| Formula | Space group | Theory | Calculated E_g^dir [eV] |
|---|---|---|---|
| orthorhombic LiAg3O2 | Ibam | DFT-HSE06 | 1.84 |